TaMoN [P4/nmm], (001) surface
functional: r2SCAN
Ead of F using r²SCAN: -1.848 eV

(321) Al4Pt5Pd4 surface [I4/m]
functional: r2SCAN
Ead of F using r²SCAN: -1.346 eV